Simulation summary

Task: estimate the r²SCAN+U+rVV10 result for F8FeSb2 in P-1, #2.
Answer: isochoric specific heat at 298 K 0.529 J/(g K)

Q: What does r2SCAN give for Ag2AlLa4Zn in R-3m, #166?
A: The field gradient's asymmetry (Al) is 0.00, the quadrupole coupling size (Al) is 1.31 MHz and the highest NQR line (Al) is 0.393 MHz.

Task: estimate the r²SCAN+rVV10 result for AsF3 in Pna21.
Answer: electron mass (along c) 1.0 m_e, electron mass (along b) 2.0 m_e and electron mass (along a) 3.9 m_e

Task: estimate the PBEsol result for ClCs3F5Rh in Cm, #8.
Answer: shear modulus (Hill average) 5.10 GPa, Young's modulus (Hill average) 12.96 GPa, Poisson's ratio (Hill average) 0.272, longitudinal speed of sound in a polycrystal 2.041 km/s and transverse speed of sound in a polycrystal 1.143 km/s